Calculations on LiAlOS (space group Pmc21, No. 26) with r2SCAN yield a me* along c of 0.40 mₑ, an electron effective mass along the a axis of 0.41 mₑ and an effective mass of electrons along the crystallographic b axis of 0.43 mₑ.